Simulation summary

Q: What does r2SCAN + spin-orbit coupling give for holes in the valence band of FeP$_{3}$ in P-1 (remark: The undoped crystal's own electrons and holes change the coefficient by 10 μV/K or more up to 10¹⁸ per cm³ at 600 K and up to 10¹⁹ at 900 K, and the second set's often at heavier doping and lower temperature too. Those values, of which some even have their sign reversed, hang on the gap, and on giving electrons and holes the same relaxation time. r2SCAN usually makes a gap too narrow)?
A: The 900 K Seebeck coefficient when doped to 1e+18 carriers per cubic centimeter is -42 μV/K, the 900 K Seebeck coefficient when doped to 1e+19 carriers per cubic centimeter is 407 μV/K, the 900 K Seebeck coefficient when doped to 1e+20 carriers per cubic centimeter is 393 μV/K and the 900 K Seebeck coefficient when doped to 1e+21 carriers per cubic centimeter is 206 μV/K.

Task: estimate the r2SCAN + spin-orbit coupling result for free carriers (electrons) in Ag$_{3}$BiCd$_{2}$O$_{6}$ in C2/m (remark: The undoped crystal's own electrons and holes change the coefficient by 10 μV/K or more up to 10¹⁹ per cm³ at 300 K, up to 10²⁰ at 600 K and up to 10²⁰ at 900 K, and the second set's often at heavier doping and lower temperature too. Those values, of which some even have their sign reversed, hang on the overlap, and on giving electrons and holes the same relaxation time. r2SCAN can close a real gap. HSE06 gives these bands a gap of 0.76 eV).
Answer: 900 K Seebeck coefficient when doped to 1e+18 carriers per cubic centimeter -12 μV/K, 900 K Seebeck coefficient when doped to 1e+19 carriers per cubic centimeter -15 μV/K and 900 K Seebeck coefficient when doped to 1e+20 carriers per cubic centimeter -39 μV/K

Q: What does HSE06 + spin-orbit coupling give for free carriers (electrons) in SrGe$_{6}$N$_{8}$ in Imm2?
A: The 900 K Seebeck coefficient when doped to 1e+18 carriers per cubic centimeter is -698 μV/K, the 900 K Seebeck coefficient when doped to 1e+19 carriers per cubic centimeter is -500 μV/K, the 900 K Seebeck coefficient when doped to 1e+20 carriers per cubic centimeter is -305 μV/K and the 900 K Seebeck coefficient when doped to 1e+21 carriers per cubic centimeter is -129 μV/K.

Q: What does HSE06 + spin-orbit coupling give for free carriers (electrons) in K$_{2}$ZnSb(SH)S$_{3}$ in P-1?
A: The 900 K Seebeck coefficient when doped to 1e+18 carriers per cubic centimeter is -726 μV/K, the 900 K Seebeck coefficient when doped to 1e+19 carriers per cubic centimeter is -527 μV/K, the 900 K Seebeck coefficient when doped to 1e+20 carriers per cubic centimeter is -331 μV/K and the 900 K Seebeck coefficient when doped to 1e+21 carriers per cubic centimeter is -145 μV/K.